Calculated properties

dinitrogen monoxide (N$_{2}$O) (#62)
functional: r2SCAN+rVV10
nearest neighbours (N–N): 1.13 Å
nearest neighbours (N–O): 1.18 Å

Ga$_{4}$B$_{6}$O$_{15}$ (#146)
functional: r²SCAN
nearest neighbours (B–O): 1.35 Å
nearest neighbours (Ga–O): 1.91 Å

Ca$_{3}$PdN (#51)
functional: r²SCAN
nearest neighbours (Ca–N): 2.31 Å
nearest neighbours (Pd–Pd): 2.88 Å

AuTi4S8 (F-43m)
functional: r²SCAN
nearest neighbours (Au–S): 2.39 Å
nearest neighbours (Ti–S): 2.42 Å

Sr$_{8}$Bi$_{4}$H$_{2}$O (#139)
functional: r2SCAN+rVV10
nearest neighbours (Sr–H): 2.46 Å
nearest neighbours (Sr–O): 2.48 Å
nearest neighbours (Bi–H): 3.34 Å
nearest neighbours (Sr–Bi): 3.35 Å

Nb3SeBr6Cl (P3m1)
functional: r2SCAN+rVV10
nearest neighbours (Nb–Se): 2.51 Å
nearest neighbours (Nb–Br): 2.56 Å
nearest neighbours (Nb–Cl): 2.72 Å

Tl$_{2}$SrCu$_{2}$F$_{7}$ (#139)
functional: r²SCAN
nearest neighbours (Cu–F): 2.02 Å
nearest neighbours (Sr–F): 2.67 Å
nearest neighbours (Tl–F): 2.70 Å

PuO$_{2}$(OH)$_{2}$ (#12)
functional: r2SCAN+rVV10
nearest neighbours (O–H): 0.97 Å
nearest neighbours (Pu–O): 1.76 Å

Sr$_{3}$CaMg$_{3}$ (#65)
functional: r²SCAN
nearest neighbours (Ca–Mg): 3.37 Å
nearest neighbours (Sr–Mg): 3.52 Å

Cs$_{5}$NaBr$_{6}$ (#12)
functional: r2SCAN+rVV10
nearest neighbours (Na–Br): 3.15 Å
nearest neighbours (Cs–Br): 3.52 Å

RaCl4 (C2/m)
functional: r2SCAN+rVV10
nearest neighbours (Cl–Cl): 2.10 Å
nearest neighbours (Ra–Cl): 3.18 Å

Cs$_{2}$YPaS$_{4}$ (#10)
functional: r2SCAN+rVV10
nearest neighbours (Y–S): 2.78 Å
nearest neighbours (Pa–S): 2.80 Å
nearest neighbours (Cs–S): 3.44 Å